Crystal	Symmetry	Theory	Cell volume V (Z = 2) [Å³]
Pd2 Pt3 Zn3	Immm, #71	r²SCAN	231.0